Calculated properties

formula  symmetry  theory  result
tungsten phosphide  P-6m2  LDA  cell volume V (2 atoms) 28.09 Å³; volume per atom 14.04 Å³
NbPtS₂Se₂  C2/m  rev-vdW-DF2  cell volume V (12 atoms) 259.8 Å³